Calculated properties

* FeSi-type RuSi in P213, at 300 K: r²SCAN cubic anharmonic force as a percentage of the harmonic force at classical thermal displacements 13, percent of heat-carrying phonon scattering due to four-phonon processes 4, percent of lattice heat conduction due to interband phonon tunneling 1
* Ca1 Se6 Sr5 in C2/m, T = 300 K: r2SCAN+rVV10 cubic anharmonic force as a percentage of the harmonic force at classical thermal displacements 18, percent of heat-carrying phonon scattering due to four-phonon processes 12
* S5 Sn3 in Cmcm: r2SCAN+rVV10 calculated lowest direct bandgap 1.02 eV
* Cr1 O12 V5 in C2: HSE06 calculated Eg 2.11 eV